Calculated properties

| compound | space group | theory | result |
|---|---|---|---|
| sylvanite (AuAgTe<sub>4</sub>) | - | r2SCAN | cell volume 352.5 Å³; number of formula units Z 2; volume per atom 29.38 Å³ |
| CsRb2I3Br6 | C2/m | PET-OMAD-S (machine-learned potential) | cell volume (24 atoms) 890.3 Å³; volume per atom 37.10 Å³ |